Calculated properties

With DFT (r2SCAN), we obtain for Ga2Ge7 [P-3m1] a unit cell volume (18 atoms) of 405.5 Å³.

With PET-OMat-S (machine-learned potential), we obtain for Mn2CoNi [I-4m2] a unit-cell volume (8 atoms) of 89.24 Å³.